First-principles data

PBEsol+DMFT gives NbVAg8 (space group Cmmm, No. 65) an electronic heat capacity coefficient γ of 23.25 mJ/(mol K²). PBEsol+DMFT predicts that TaTiCo2 (space group Pmmm) (Pmmm order) has an electronic heat capacity coefficient γ of 24.368 mJ/(mol K²). PBEsol+DMFT gives Ni3SbI3 (space group Pm, No. 6) (on the lattice of Zn3SbI3) an electronic heat capacity coefficient γ of 115.85 mJ/(mol K²). PBEsol+DMFT gives WCrNi (space group Imma, No. 74) (-2% biaxial strain in the (010) plane) an electronic heat capacity coefficient γ of 9.018 mJ/(mol K²). PBEsol+DMFT gives SrPd2P4 (space group I4/mmm, No. 139) an electronic heat capacity coefficient γ of 2.541 mJ/(mol K²). PBEsol+DMFT gives Nb3Ru (space group Pm-3n, No. 223) an electronic heat capacity coefficient γ of 8.504 mJ/(mol K²). PBEsol+DMFT gives D022 VAl3 (space group I4/mmm) (-1.6% uniaxial strain along [100]) an electronic heat capacity coefficient γ of 2.712 mJ/(mol K²). PBEsol+DMFT predicts that La4PdPt3Si4 (space group C2, No. 5) has an electronic heat capacity coefficient γ of 19.91 mJ/(mol K²). PBEsol+DMFT gives Sc2Ni2S7 (space group Fd-3m) an electronic heat capacity coefficient γ of 10.11 mJ/(mol K²). PBEsol+DMFT gives Ti2CSn (space group Ama2, No. 40) an electronic heat capacity coefficient γ of 9.432 mJ/(mol K²). PBEsol+DMFT gives SrTi2Pt2 (space group I4/mmm, No. 139) an electronic heat capacity coefficient γ of 8.645 mJ/(mol K²). PBEsol+DMFT predicts that a (100) slab of Ti7Rh (space group Immm, No. 71) (4.6 Å film) has an electronic heat capacity coefficient γ of 43.616 mJ/(mol K²). PBEsol+DMFT predicts that Cr3N2 (space group R-3c, No. 167) has an electronic heat capacity coefficient γ of 16.080 mJ/(mol K²). PBEsol+DMFT gives Y3PdIn5 (space group P-62m, No. 189) an electronic heat capacity coefficient γ of 7.227 mJ/(mol K²). PBEsol+DMFT predicts that a (10-10) slab of CoAgAl2 (space group P-3m1, No. 164) (9.8 Å film) has an electronic heat capacity coefficient γ of 9.772 mJ/(mol K²). PBEsol+DMFT predicts that Rh3Co (space group Pm-3m) has an electronic heat capacity coefficient γ of 27.728 mJ/(mol K²).